Simulation summary

When Al₁₀MgO₁₆ (Cm) is calculated with diffusion Monte Carlo on cohesion (with LDA's fixed nodes, against r²SCAN), the cohesive energy correction ΔE_coh from diffusion quantum Monte Carlo is 0.03 eV atom⁻¹.